| Crystal | Symmetry | System | Theory | Average κ_L (r2SCAN, 300 K) [W/mK] | Minimum over directions of the lattice thermal conductivity κ_l at 300 K from r2SCAN Boltzmann transport [W/mK] | Ratio of κ_L in the most conductive direction to that in the least conductive at 300 K (Boltzmann transport, r²SCAN) | Average frequency-normalised phonon linewidth at 300 K (Boltzmann transport, r2SCAN) [%] | off-diagonal share of the lattice thermal conductivity at 300 K from r2SCAN Boltzmann transport [%] |
|---|---|---|---|---|---|---|---|---|
| MgW6O12 | R-3 | temperature: 300 | Boltzmann equation in r2SCAN | 13.7 | 12.92 | 1.09 | 1.16 | 1.97 |